DFT results

r²SCAN+rVV10 gives a ZnSiN2(100)/hexagonal GaN(10-10) junction an interfacial work of separation of 4.01 J/m2, a shortest interatomic distance across the interface of 1.78 angstrom and an interfacial dipole energy of 0.07 eV.
r²SCAN+rVV10 gives Fm-3m RbCl(110) on Fd-3m Ge(110), fit 2 an interfacial work of separation of 0.294 J/m2, a shortest interatomic distance across the interface of 2.42 angstrom and an interfacial dipole energy of -2.26 eV.
r²SCAN+rVV10 predicts that Pnma IrGe(001) on Fd-3m PrPt2(100) has an interfacial work of separation of 3.12 J/m2, a shortest interatomic distance across the interface of 2.43 angstrom and a work function of IrGe minus that of PrPt2 of 1.88 eV.
r²SCAN+rVV10 gives Fm-3m Au(100) on P213 CoSi(100) an interfacial work of separation of 2.56 J/m2, a shortest interatomic distance across the interface of 2.37 angstrom and a work function of Au minus that of CoSi of 0.521 eV.